{"formula": "HfPt2", "sg": "Cmcm, No. 63", "xc": "r²SCAN", "volume [Å³/atom]": 17.1}
{"formula": "AgMg8Hg7Te16(1 0 0) slab", "sg": "P-4, No. 81", "xc": "r²SCAN", "surface energy [J/m2]": 0.27}